CrF2 in P21/c by r2SCAN0 → unit cell volume (Z = 2) 77.10 Å³, volume per atom 12.85 Å³
NbGa in Cmmm by DFT-r2SCAN → conventional cell volume (4 atoms) 65.94 Å³
RbPbBr3 in R-3c by DFT-r2SCAN → unit-cell volume (hexagonal axes, Z = 6) 1182 Å³
GdGaCl in R-3m by r2SCAN+rVV10 → volume of the unit cell (hexagonal axes, 18 atoms) 437.2 Å³, volume per atom 24.29 Å³